compound & symmetry & case & theory & remark & result \\
\hline
Ta$_{3}$HfN$_{6}$ & P2$_{1}$/m, No. 11 & - & DFT-r2SCAN & - & elastic constant (C44) 159 GPa; elastic constant (C55) 148 GPa; elastic constant (C66) 108 GPa; elastic constant (C15) 24.0 GPa; elastic constant (C25) -9.2 GPa; elastic constant (C35) 7.7 GPa \\
(100) WBa$_{4}$N$_{4}$Cl$_{2}$ surface & P2$_{1}$/m, No. 11 & Ba-terminated, with N beneath, from the bulk band edges & DFT-HSE06 & - & surface ionization energy 3.5 eV \\
rutile germanium dioxide & - & antimony–vacancy complex (Sb$_\text{Ge}$–V$_\text{O}$) & DFT-r2SCAN & - & metastable transition level above valence band (+3/+2) 0.26 eV; metastable transition level above valence band (+2/+1) 0.30 eV \\
W$_{2}$NpNaO$_{8}$ & I$\bar{4}$, No. 82 & - & r2SCAN shifted to the HSE06 gap & - & calculated onset above band gap 0.05 eV; onset of direct absorption at 10 per μm 2.65 eV; direct absorption at 589 nm 0.00 per μm; efficiency of an ideal solar cell 0.5 μm thick by direct absorption 12.3 % \\
ZnHgMg$_{2}$Te$_{4}$ & Cm, No. 8 & - & evGW@r2SCAN & - & calculated band gap 2.3 eV \\
CrBiGeO$_{6}$ & P4$_{2}$nm, No. 102 & - & DFT-HSE06 & - & calculated least direct gap 1.97 eV; calculated band gap with spin-orbit coupling 1.86 eV \\
CrCaF$_{6}$ & R$\bar{3}$m, No. 166 & - & DFT-PBEsol & - & density of states within about 0.2 eV of the Fermi level 0.800 states/eV per atom; spin polarisation near the Fermi level 100 %; largest spin moment on one atom 1.701 μB \\
AlNiLa$_{3}$S$_{7}$ & P6$_{3}$, No. 173 & arsenic-for-sulfur substitution (site 3 of 3), on 1 of 28 sublattice sites & DFT-r2SCAN & not the ground state & lattice constant a 10.12 Å; lattice constant c 6.188 Å; mean distance from the doped site to its nearest neighbour 2.475 Å; change in volume per atom -0.006 % \\
(101) Al$_{2}$CuNi$_{3}$ surface & P4/mmm, No. 123 & film thickness 8.2 Å & v2-sregTM & - & work function 4.3 eV \\
Zr$_{4}$Sc & I4/m, No. 87 & - & DFT-r2SCAN & - & absorption of a small sphere in water (400 to 700 nm) 16 μm²/μm³; absorption of a small sphere in water (700 to 1350 nm) 4.9 μm²/μm³ \\
C$_{12}$H$_{24}$N$_{2}$O$_{6}$S$_{2}$V & P1, No. 1 & - & r2SCAN+rVV10 & - & energy above hull 116 meV/atom; cohesive energy 4.44 eV/atom; density 1.64 g/cm³ \\
MnPu$_{2}$Si$_{2}$ & C2/m, No. 12 & - & DFT-r2SCAN & - & magnetisation 0.86 T; spin polarisation at Fermi level 59 % \\
hexagonal Hf$_{5}$Si$_{3}$(0001)/fluorite CaF$_{2}$(111) stack & - & - & r2SCAN+rVV10 with HSE06 band edges & this method failed a lab check: a barrier's change between two metals on one substrate & electron barrier 1.62 eV; hole barrier 7.87 eV \\
MgAl$_{2}$Se$_{4}$/SnSe$_{2}$ vdW heterojunction & - & - & HSE06 with r2SCAN's spin-orbit shift & unreliable, as it has next to no gap & calculated lower sheet's gap 1.45 eV; calculated upper sheet's gap 2.10 eV \\
palladium selenite & P2$_{1}$/m, No. 11 & 600 K & r2SCAN+rVV10 & - & lattice thermal conductivity within one 100 nm grain (a) 4.2 W/(m K); lattice thermal conductivity within one 100 nm grain (b) 4.2 W/(m K); lattice thermal conductivity within one 100 nm grain (c) 1.3 W/(m K) \\
Sr2AuSb2 & C2/m & - & r2SCAN+rVV10 & - & mean Bader basin volume (Sr) 20.8 Å³; mean Bader basin volume (Au) 30.8 Å³; mean Bader basin volume (Sb) 40.5 Å³ \\
orthorhombic AlGaN$_{2}$(100) [wurtzite (11-20)]/trigonal Si$_{3}$N$_{4}$(10$\bar{1}$0) heterojunction & - & - & r2SCAN+rVV10 with HSE06 band edges & - & valence offset (film less substrate) -0.81 eV; conduction offset (film less substrate) -2.57 eV \\
Zr$_{10}$As$_{11}$ & P$\bar{6}$m2, No. 187 & - & DFT-r2SCAN & - & volume 21 Å³/atom \\
Zr$_{5}$Te$_{6}$ & P$\bar{3}$m1, No. 164 & 600 K & r2SCAN+rVV10 & - & frequency below which heat is carried (50%) 35 cm-1; frequency below which heat is carried (90%) 104 cm-1 \\
Pm-3m NbRh3(111) on C2/m NbSb2(10-1) & - & - & r2SCAN+rVV10 & - & work of separation 2.61 J/m²; shortest distance across 2.54 Å; contact potential 0.194 eV \\
NiAg$_{6}$Cl$_{12}$ & R$\bar{3}$, No. 148 & - & r2SCAN+U+rVV10 & - & field gradient Vzz (Ag) -5.09 ×10²¹ V/m²; field gradient's asymmetry (Ag) 0.29; field gradient Vzz (Ni) 0.20 ×10²¹ V/m²; field gradient's asymmetry (Ni) 0.00; quadrupole coupling size (Ni) 0.792 MHz; highest NQR line (Ni) 0.396 MHz \\
NiV$_{2}$ & P4$_{2}$/mnm, No. 136 & - & DFT-r2SCAN & - & magnetic moment 0.1 μB/atom \\
FeOHBr & C2/m, No. 12 & - & r2SCAN+U+rVV10 & - & volume 15 Å³/atom \\
Sr2AuN & Cmcm & - & DFT-r2SCAN & - & magnetic moment 0.0 μB/atom \\
YHfCo2Zn & Imm2 & - & r2SCAN + spin-orbit coupling & - & orbital moments (spins along c, Co) 0.052 μB; orbital moments (spins along b, Hf) 0.000 μB; orbital moments (spins along b, Co) 0.057 μB \\
AgCoW$_{2}$ & Pmm2, No. 25 & at 2 gigapascals & DFT-PBEsol & - & calculated band gap 0.0 eV \\
MgSc2V2O8 & C2 & - & DFT-HSE06 & - & calculated band gap 2.8 eV \\
Fe$_{2}$Cu$_{2}$Ba$_{3}$O$_{5}$Se$_{2}$ & I4/mmm, No. 139 & - & DFT-r2SCAN & - & bulk over shear modulus 1.98; longitudinal sound speed 4.92 km/s; transverse sound speed 2.70 km/s; mean sound speed 3.01 km/s; Debye temperature 352 K; minimum lattice thermal conductivity 0.89 W/(m K) \\
SnGeO2 & P4/nmm & -1% uniaxial strain along [100] & rev-vdW-DF2 & - & lowest optical phonon at the zone centre (negative if imaginary) -26.69 cm⁻¹ \\
In$_{4}$CoPd & P4/mmm, No. 123 & - & WC & - & density of states within about 0.2 eV of the Fermi level 0.637 states/eV per atom \\
MoSeBr$_{3}$ & P2/c, No. 13 & - & r2SCAN+U+rVV10 & - & mean Bader charge (Mo) 1.48 e; mean Bader charge (Se) -0.06 e; mean Bader charge (Br) -0.48 e \\
BaSnV2O8 & C2/m & - & DFT-r2SCAN & - & elastic constant (C44) 35.6 GPa; elastic constant (C55) 24.7 GPa; elastic constant (C66) 28.3 GPa; elastic constant (C15) -16.5 GPa; elastic constant (C25) -11.2 GPa; elastic constant (C35) -9.1 GPa \\